| crystal | space group | theory | result |
|---|---|---|---|
| KSn2I4Br | P21/c | DFT-r2SCAN | unit cell volume 1284 Å³; number of formula units Z 4 |
| GaSnSb | P-3m1 | DFT-r2SCAN | unit cell volume 187.8 Å³; number of formula units Z 2; volume per atom 31.30 Å³ |
| Bi<sub>3</sub>CoO<sub>7</sub> | Ama2 | r2SCAN+U | unit cell volume (Z = 4) 579.9 Å³ |
| Si<sub>2</sub>CO<sub>6</sub> | C2 | DFT (LDA) | unit cell volume 180.9 Å³; number of atoms in the cell 18; volume per atom 10.05 Å³ |
| Cs<sub>2</sub>SiCl<sub>5</sub>F | I4mm | DFT (LDA) | unit cell volume (18 atoms) 465.9 Å³; volume per atom 25.89 Å³ |
| RuAl8 | I4/mmm | DFT-r2SCAN | unit cell volume 274.1 Å³; number of atoms in the cell 18; volume per atom 15.23 Å³ |
| Y<sub>2</sub>Sc<sub>2</sub>InGa<sub>2</sub>N<sub>7</sub> | Imm2 | PET-OMAD-S (machine-learned potential) | unit cell volume (Z = 2) 331.1 Å³; volume per atom 11.82 Å³ |
| RuGe | F-43m | MACE-MPA-0 (machine-learned potential) | unit cell volume 167.5 Å³; number of atoms in the cell 8; volume per atom 20.94 Å³ |
| LaMoO<sub>4</sub> | C2/c | DFT-r2SCAN | unit cell volume (24 atoms) 330.1 Å³ |
| Cu3Zn | P4/mmm | DFT-r2SCAN | unit cell volume (Z = 1) 47.77 Å³; volume per atom 11.94 Å³ |
| MnAu | P4/mmm | rMS-RPBEl | unit cell volume (Z = 1) 32.53 Å³; volume per atom 16.27 Å³ |
| Sc<sub>3</sub>SbSe<sub>2</sub> | P-3m1 | DFT-r2SCAN | unit cell volume (Z = 1) 131.8 Å³; volume per atom 21.97 Å³ |